Computed values

Calculations on monoclinic Na₈Fe₂O₇ (space group P2₁/c) with r2SCAN+U yield a convex hull distance ΔE_hull of 0.0 meV atom⁻¹ and a theoretical density of 2.99 g/cc.